Computed values

GdAuPb (space group F-43m), 155Gd Mössbauer spectrum by r2SCAN -> δ(Gd) relative to the SmPd3 source 0.46 mm/s, nuclear quadrupole coupling constant of gadolinium -0.04 mm/s, zz component of the Gd electric-field-gradient tensor in its principal axis system -0.093 ×10²¹ V/m², asymmetry parameter of the electric field gradient at Gd 0.00
FrGdMo2O8 (space group P2/c, No. 13), Gd-155 Moessbauer spectrometry by r2SCAN -> δ(Gd) relative to the SmPd3 source 0.57 mm/s, nuclear quadrupole coupling constant of gadolinium -5.89 mm/s, zz component of the Gd electric-field-gradient tensor in its principal axis system -13.4 ×10²¹ V/m², asymmetry parameter of the electric field gradient at Gd 0.06